PBEsol gives Hf2V2C3 (space group C2/m) a shortest distance between two atoms of 2.008 Å.